Computed values

Q: What does r2SCAN give for AuSb₂As in No. 25?
A: The width of hyperbolic range is 0.00 eV and the mean interband ε2 from 800 to 2500 nm is 62.

Q: What does r2SCAN give for intermetallic Sr₃Cu₃Zn in No. 63?
A: The width of hyperbolic range is 0.00 eV and the mean interband ε2 from 800 to 2500 nm is 49.

Task: estimate the r2SCAN result for intermetallic LaNiCu in No. 51.
Answer: width of hyperbolic range 0.00 eV and mean interband ε2 from 800 to 2500 nm 36

Task: estimate the r2SCAN result for Zr₄C₂SbP in No. 187.
Answer: width of hyperbolic range 0.01 eV and mean interband ε2 from 800 to 2500 nm 42

Q: What does r2SCAN give for intermetallic LaIrZn₃ in No. 63?
A: The width of hyperbolic range is 0.00 eV and the mean interband ε2 from 800 to 2500 nm is 45.

Q: What does r2SCAN give for the nickel gallium germanide Ni₆GaGe in No. 123?
A: The width of hyperbolic range is 0.00 eV and the mean interband ε2 from 800 to 2500 nm is 66.

Task: estimate the r2SCAN result for intermetallic MgAgZn₂ in No. 59.
Answer: width of hyperbolic range 0.00 eV and mean interband ε2 from 800 to 2500 nm 31

Q: What does r2SCAN give for intermetallic LaCu₂Al₂ in No. 139?
A: The width of hyperbolic range is 0.00 eV and the mean interband ε2 from 800 to 2500 nm is 30.